Formula & Symmetry & Theory & DOS at the Fermi level [per eV per atom] \\
\hline
InVO2 & #12 & r2SCAN+U & 0.055 \\
Ba3TlBr & #11 & r2SCAN+rVV10 & 0.50 \\
Ba2RhO4 & #142 & r2SCAN & 0.39 \\
Bi2Te & #141 & r2SCAN+rVV10 & 0.29 \\
La4Y3ScTe8 & #166 & r2SCAN+rVV10 & 0.63 \\
YSc5Ga6 & #71 & r2SCAN & 0.43 \\
Mg3Au6In & #11 & r2SCAN & 0.25 \\
MgZr6N & #2 & r2SCAN & 0.77 \\
Rb2U2ZrS6 & #12 & r2SCAN+rVV10 & 0.13 \\
CaPtInGa & #36 & r2SCAN & 0.40 \\
Ca2RhCuSn4 & #38 & r2SCAN & 0.34 \\
La2AlGe & #11 & r2SCAN & 0.37 \\
Hf4InC3 & P63/mmc & r2SCAN & 0.19 \\
YBiS & #129 & r2SCAN+rVV10 & 0.30 \\
NaCl-type NdS & - & r2SCAN & 0.45 \\
Zr2Pd3 & #139 & r2SCAN & 0.59 \\